First-principles data

According to r²SCAN with HSE06 band edges, Tm at the Pt position in PtF<sub>4</sub> (platinum tetrafluoride) in Fdd2, no. 43 (remark: further charges may be stable) has a number of unpaired spins in the 0 charge state (4f electrons not counted) of 1 and a number of unpaired spins in the -1 charge state (4f electrons not counted) of 0.00.

According to r²SCAN with HSE06 band edges, Er at the Sr position in Sr<sub>2</sub>PO<sub>3</sub>N in Pnma, no. 62 (on the 4c site with fractional coordinates (0.01, 0.25, 0.2)) (remark: further charges may be stable) has a number of unpaired spins in the +1 charge state (4f electrons not counted) of 0.00 and a number of unpaired spins in the 0 charge state (4f electrons not counted) of 1.